{"compound": "Ba₃Hf₂TiP₆", "space_group": "C2/m, no. 12", "method": "optB88-vdW", "E_f [eV/atom]": -1.2}
{"compound": "YCoWO6", "space_group": "Pna21", "method": "r2SCAN+rVV10", "E_f [eV/atom]": -2.6}